Simulation summary

derived from the RPA on formation and cohesion (on r²SCAN's orbitals) predicts that corundum-type Mg4Ta2O9 (P-3c1) has a RPA formation energy per O atom of -5.18 eV.